{"formula": "Pb2BiAsTe2", "sg": "C2/c", "xc": "r2SCAN+rVV10", "volume of the conventional unit cell [Å³]": 751.2, "number of atoms in the cell": 24}
{"formula": "strontium palladium germanide (Sr2Pd3Ge)", "sg": "R-3m", "xc": "r2SCAN", "cell volume V (hexagonal axes) [Å³]": 366.3, "number of formula units Z": 3}
{"formula": "ordered Mg0.6Hg0.4Se0.4Te0.6", "sg": "Imm2", "xc": "vdW-DF-C09", "unit cell volume (20 atoms) [Å³]": 622.4}
{"formula": "colquiriite lithium calcium hexafluoroaluminate", "xc": "rVV10", "unit cell volume [Å³]": 212.2, "number of atoms in the cell": 18}
{"formula": "CaTa2O6 (calcium metatantalate)", "sg": "C2/m", "xc": "MACE-MPA-0+D3(BJ) (machine-learned potential)", "volume of the conventional unit cell [Å³]": 250.3, "number of formula units Z": 2}
{"formula": "VCl3 (vanadium trichloride)", "sg": "R-3", "xc": "BEEF-vdW", "cell volume (hexagonal axes) [Å³]": 619.0, "number of formula units Z": 6}
{"formula": "cesium hafnium boride (CsHf12B27)", "sg": "P-3m1", "xc": "r2SCAN", "unit cell volume [Å³]": 1009, "number of formula units Z": 2, "volume per atom [Å³]": 12.61}
{"formula": "cesium rubidium potassium phosphide (Cs4RbKP2)", "sg": "P-6m2", "xc": "r2SCAN", "volume of the conventional unit cell [Å³]": 344.6, "number of formula units Z": 1}
{"formula": "corundum-type indium sesquioxide", "sg": "R-3c", "xc": "r2SCAN", "cell volume V (hexagonal axes, Z = 6) [Å³]": 384.8, "volume per atom [Å³]": 12.83}
{"formula": "intermetallic LaPtPb", "sg": "P63/mmc", "xc": "r2SCAN", "conventional cell volume (Z = 2) [Å³]": 152.4}
{"formula": "BaPr2Sc2O7", "sg": "P42/mnm", "xc": "r2SCAN+rVV10", "unit cell volume [Å³]": 685.9, "number of atoms in the cell": 48}
{"formula": "calcium copper aluminum silicide (CaCu3AlSi)", "sg": "P2/m", "xc": "r2SCAN", "unit cell volume [Å³]": 91.92, "number of atoms in the cell": 6}
{"formula": "intermetallic Ba6NaCd2In3", "sg": "Immm", "xc": "PET-MAD-S 1.6 (machine-learned potential)", "unit cell volume (Z = 2) [Å³]": 940.8, "volume per atom [Å³]": 39.20}
{"formula": "Ti2NBr", "sg": "Pmm2", "xc": "MACE-MPA-0 (machine-learned potential)", "cell volume [Å³]": 57.54, "number of formula units Z": 1}
{"formula": "WC-type zirconium monotelluride", "xc": "PET-OMat-S (machine-learned potential)", "cell volume V (Z = 1) [Å³]": 48.50, "volume per atom [Å³]": 24.25}
{"formula": "intermetallic ZrGa2Al3", "sg": "P-4m2", "xc": "PBEsol", "unit-cell volume (Z = 1) [Å³]": 106.4}